DFT results

monoclinic intermetallic TaNb2W8 (C2/m, monoclinic) | r2SCAN | distance between nearest tungsten atoms 2.74 Å | closest Nb–W contact distance 2.77 Å | closest Ta–W contact distance 2.77 Å
orthorhombic titanium trisulfide (Cmcm, orthorhombic) | GFN1-xTB (tight binding) (remark: doubtful: it relaxed to a cell whose proportions differ from the given one's by over 8%) | lowest zone-center optical phonon frequency (negative if imaginary) 98.97 cm-1
triclinic AuAsS4 (P-1, triclinic) | r2SCAN+rVV10 | computed bandgap 1.21 eV
hexagonal strontium nickel germanide SrNi3Ge2 (10-10) surface (P63/mmc, hexagonal), 10.4 Å film | r2SCAN | work function Φ 4.25 eV
La2Ir2Ga3 (C2/m) | r2SCAN | L* 75 | CIE 1976 a* coordinate 2 | CIELAB b* (+ yellow, − blue) 3 | colour coordinate C* (CIELAB) 4
triclinic Cu3Mn2F12·12H2O (P-1, triclinic) | r2SCAN+U | effective electron mass at 7° to the [1−10] direction 45 m_0
orthorhombic intermetallic Sc2HfCo (Cmcm, orthorhombic) | r2SCAN | magnetization M 0.00 μB/atom
cubic gallium aluminum phosphide Ga7AlP8 (F-43m, cubic), V_P defect, site 16e at 0.88 0.88 0.88 | DD-RSH-CAM (remark: further charges may be stable) | E(1+/3+) - E_VBM 0.22 eV | E_CBM - E(1+/3+) 2.11 eV | E(0/1+) - E_VBM 1.33 eV | donor ionization energy (0/1+) 1.00 eV | acceptor ionization energy (1-/0) 1.38 eV | E_CBM - E(1-/0) 0.96 eV
orthorhombic intermetallic YbAu3 (Pmmn, orthorhombic) | r2SCAN | absorption cross section per unit volume of a small sphere in water from 400 to 700 nm 29 μm²/μm³ | absorption cross section per unit volume of a small sphere in water from 700 to 1350 nm 4.0 μm²/μm³
rhombohedral intermetallic SrAu2Ga (R-3m, rhombohedral) | r2SCAN | formation enthalpy -0.62 eV per atom
CaFe2O4-type Gd2BaO4, at 600 K | r2SCAN | median heat-carrier speed in the most thermally conductive direction 1.9 km s⁻¹ | median phonon scattering time for heat-carrying modes in the direction of best heat conduction 2.6 ps
trigonal nickel tantalum oxide Ni4Ta2O9 (P-3c1, trigonal) | r2SCAN+U shifted to the HSE06 gap | zero-frequency electronic refractive index 2.12 | high-frequency dielectric constant 4.48 | n at 589 nm 2.17 | birefringence in the long-wavelength limit 0.051 | optical birefringence at 589 nm 0.056 | Abbe's number 31
tetragonal PbBe2GeSb4 (I-4, tetragonal) | Boltzmann equation in r2SCAN | proportion of κL due to wave-like phonon tunnelling at 300 K (Boltzmann equation, r2SCAN) 0.31 % | r2SCAN average phonon linewidth-to-frequency ratio at 300 K 0.5 %
cubic cesium platinum iodide (Fm-3m, cubic), n-type conduction | r2SCAN+SOC (remark: The undoped crystal's own electrons and holes change the coefficient by 10 μV/K or more up to 10¹⁸ per cm³ at 600 K and up to 10¹⁹ at 900 K, and the second set's often at heavier doping and lower temperature too. Those values hang on the gap, and on giving electrons and holes the same relaxation time. r2SCAN usually makes a gap too narrow. HSE06 gives these bands a gap of 1.04 eV) | Seebeck coefficient at 900 K and a carrier concentration of 1e+18 cm⁻³ -217 μV/K | Seebeck coefficient at 900 K and a carrier concentration of 1e+19 cm⁻³ -286 μV/K | Seebeck coefficient at 900 K and a carrier concentration of 1e+20 cm⁻³ -219 μV/K | Seebeck coefficient at 900 K and a carrier concentration of 1e+21 cm⁻³ -64 μV/K
SrMg2Sb2 (P-3m1), O on Sb's site | r2SCAN+rVV10 with HSE06 band edges | E(0/1+) - E_VBM 0.92 eV | donor ionization energy (0/1+) 0.58 eV | acceptor ionization energy (1-/0) 1.38 eV | E_CBM - E(1-/0) 0.12 eV
monoclinic Sn3TeSeS (P21/m, monoclinic) | HSE06+SOC | S_undoped(300 K) -169 μV/K | S_undoped(600 K) -180 μV/K | S_undoped(900 K) -166 μV/K
monoclinic iridium aluminum silicide Ir19Al17Si25 (Cm, monoclinic) | r2SCAN | theoretical density 8.68 g cm⁻³ | E_coh per atom 5.78 eV per atom | total density of states (TDOS) at EF 0.26 per eV per atom
orthorhombic ammonium aluminum carbonate hydroxide (Pnma, orthorhombic) | r2SCAN+rVV10 | density of states effective mass for electrons 0.62 m_0 | effective density of states at the conduction band edge at 300 K 1.2e+19 cm^-3 | energy of the next conduction band above the lowest one 0.33 eV | effective mass of holes 5.1 m_0 | DOS effective mass m*_DOS (holes) 5.2 m_0 | VB effective density of states at 300 K 3e+20 cm^-3
trigonal potassium strontium vanadium chloride KSrVCl6 (P-31c, trigonal) | r2SCAN+U+rVV10 | computed bandgap 1.60 eV
PbFCl-type NdSF, at 300 K | r2SCAN | κL along a in a single 100 nm grain 4.1 W/m-K | lattice thermal conductivity κL of an individual 100 nm crystallite along the b axis 4.1 W/m-K | κL along c in a single 100 nm grain 3.5 W/m-K
hexagonal manganese zinc carbide Mn2ZnC (10-10) surface (P63/mmc, hexagonal), 7.3 Å film | HSE06 | work function Φ 3.61 eV
monoclinic PdSc6P2S3 (C2/m, monoclinic) | r2SCAN | density of states at the Fermi energy 0.44 per eV per atom
Ca2FeCu2ZnAs4 (P3m1) | r2SCAN | theoretical density 5.29 g cm⁻³ | energy relative to competing phases 81 meV/atom | E_coh per atom 3.54 eV per atom | total density of states (TDOS) at EF 0.47 per eV per atom
orthorhombic barium cadmium sulfide BaCdS2 (001) surface (Pnma, orthorhombic) | r2SCAN+rVV10 | surface energy 0.69 J m-2
cubic strontium hafnium platinum oxide Sr2HfPtO6 (Fm-3m, cubic), at 2.5 GPa | HSE06+BSE | R(589 nm) 15.26 % | n at 589 nm 2.282
orthorhombic Al2B3N5 (Imm2, orthorhombic), +2% biaxial strain in the (001) plane | r2SCAN | lowest zone-center optical phonon frequency (negative if imaginary) 264.6 cm-1 | isotropic average of the lattice thermal conductivity tensor at 300 K 66.41 W/m-K | average lattice thermal conductivity of the isotopically pure crystal at 300 K 68.56 W/m-K
tetragonal CuSrSF (P4/nmm, tetragonal), V_Cu defect | DD-RSH-CAM | acceptor ionization energy (1-/0) 0.14 eV | E_CBM - E(1-/0) 3.79 eV
tetragonal strontium lanthanum scandium oxide SrLaScO4 (I4mm, tetragonal) | r2SCAN | band gap pressure coefficient -0.4 meV/GPa | computed volume deformation potential of the band gap aV 0.06 eV | computed slope of the minimum direct gap vs. ln(V/V0) 0.31 eV | bulk modulus of elasticity 138 GPa
Rb5I3Br2 (C2/m) | r2SCAN shifted to the HSE06 gap+SOC | E_onset (direct absorption, α = 1/μm) 4.68 eV | computed E_onset − Eg 0.10 eV | E_onset (direct absorption, α = 10/μm) 5.75 eV | α at 589 nm (direct transitions only) 0.00 per μm | ideal PCE at 0.5 μm absorber thickness (direct transitions only) 0.0 %
monoclinic Ba6P2N (P21/c, monoclinic) | r2SCAN+rVV10 | band gap pressure coefficient 7.4 meV/GPa | computed volume deformation potential of the band gap aV -0.19 eV | computed slope of the minimum direct gap vs. ln(V/V0) -0.07 eV | normalized volume derivative of the magnetic moment, (V/M)(dM/dV) 0.00 | bulk modulus of elasticity 25.1 GPa
orthorhombic barium platinum germanide BaPt5Ge3 (Cmcm, orthorhombic) | r2SCAN | 4p orbital population per Ge atom (occupied states) 2.9 | centre of gravity of the occupied Ge 4p states with respect to the Fermi energy -4.27 eV
rhombohedral tristrontium dibismuthide (R-3, rhombohedral) | r2SCAN+SOC (remark: The undoped crystal's own electrons and holes change the coefficient by 10 μV/K or more up to 10¹⁸ per cm³ at 300 K, up to 10¹⁹ at 600 K and up to 10¹⁹ at 900 K, and the second set's often at heavier doping and lower temperature too. Those values hang on the gap, and on giving electrons and holes the same relaxation time. r2SCAN usually makes a gap too narrow. HSE06 gives these bands a gap of 0.25 eV) | S_undoped(300 K) 93 μV/K | S_undoped(600 K) 83 μV/K | S_undoped(900 K) 100 μV/K